First-principles data

## glassy Al₄₂.₈₆N₁₄.₂₉O₄₂.₈₆ (at.%), lanthanum atom occupying an aluminum site (LaAl), mean over sites, Fermi level at the valence band's top, against double hcp La and fcc Al
r²SCAN results
remark: the same calculation in HSE06 failed its lab check in oxides; a learned potential made the glass
formation energy for q = +1: 0.25 eV
formation energy for q = 0: 0.55 eV
formation energy for q = -1: 4.39 eV

## La3ZnAlS7 [P63]
r²SCAN results
heat of formation: -2.02 eV per atom